## InAlF4 [I4/mcm]
r2SCAN results
density: 4.41 g/cm³